{"formula": "ThMn12-type ZrFe12", "sg": "I4/mmm", "xc": "r2SCAN", "zirconium electric field gradient (Vzz) [×10²¹ V/m²]": -2.77, "Zr quadrupolar asymmetry parameter ηQ": 0.00, "absolute value of eQV_zz/h at the zirconium nucleus [MHz]": 11.8, "Zr NQR frequency ν_NQR (highest line) [MHz]": 3.53}
{"formula": "BiCr(PO4)2", "sg": "P-3m1", "xc": "r²SCAN+U", "bismuth electric field gradient (Vzz) [×10²¹ V/m²]": -25.5, "Bi quadrupolar asymmetry parameter ηQ": 0.00, "absolute value of eQV_zz/h at the bismuth nucleus [MHz]": 260, "Bi NQR frequency ν_NQR (highest line) [MHz]": 43.4, "chromium electric field gradient (Vzz) [×10²¹ V/m²]": -0.87, "Cr quadrupolar asymmetry parameter ηQ": 0.02}
{"formula": "La2Pd4ZnGa3", "sg": "P-4m2", "xc": "r2SCAN", "lanthanum electric field gradient (Vzz) [×10²¹ V/m²]": -2.83, "La quadrupolar asymmetry parameter ηQ": 0.40, "absolute value of eQV_zz/h at the lanthanum nucleus [MHz]": 14.1, "La NQR frequency ν_NQR (highest line) [MHz]": 2.97, "zinc electric field gradient (Vzz) [×10²¹ V/m²]": 3.22, "Zn quadrupolar asymmetry parameter ηQ": 0.00}
{"formula": "Nb3ZnC2", "sg": "P63/mmc", "xc": "r2SCAN", "zinc electric field gradient (Vzz) [×10²¹ V/m²]": -6.80, "Zn quadrupolar asymmetry parameter ηQ": 0.00, "absolute value of eQV_zz/h at the zinc nucleus [MHz]": 20.1, "Zn NQR frequency ν_NQR (highest line) [MHz]": 6.02, "carbon electric field gradient (Vzz) [×10²¹ V/m²]": 0.36, "C quadrupolar asymmetry parameter ηQ": 0.00}
{"formula": "CaNi2Zn9", "sg": "I41/amd", "xc": "r2SCAN", "calcium electric field gradient (Vzz) [×10²¹ V/m²]": -0.03, "nickel electric field gradient (Vzz) [×10²¹ V/m²]": 2.16, "Ni quadrupolar asymmetry parameter ηQ": 0.08, "absolute value of eQV_zz/h at the nickel nucleus [MHz]": 8.46, "Ni NQR frequency ν_NQR (highest line) [MHz]": 4.24}
{"formula": "BaVO2(SeO3)F", "sg": "Pbca", "xc": "r2SCAN", "barium electric field gradient (Vzz) [×10²¹ V/m²]": -9.57, "Ba quadrupolar asymmetry parameter ηQ": 0.43, "absolute value of eQV_zz/h at the barium nucleus [MHz]": 54.6, "Ba NQR frequency ν_NQR (highest line) [MHz]": 28.1, "vanadium electric field gradient (Vzz) [×10²¹ V/m²]": -6.83, "V quadrupolar asymmetry parameter ηQ": 0.66}
{"formula": "Y3Ir2Si", "sg": "Pnma", "xc": "r2SCAN", "silicon electric field gradient (Vzz) [×10²¹ V/m²]": 2.73}
{"formula": "La8CoRhPd2", "sg": "P2/m", "xc": "r2SCAN", "cobalt electric field gradient (Vzz) [×10²¹ V/m²]": 3.98, "Co quadrupolar asymmetry parameter ηQ": 0.48, "absolute value of eQV_zz/h at the cobalt nucleus [MHz]": 40.4, "Co NQR frequency ν_NQR (highest line) [MHz]": 8.46, "rhodium electric field gradient (Vzz) [×10²¹ V/m²]": -11.2, "Rh quadrupolar asymmetry parameter ηQ": 0.49}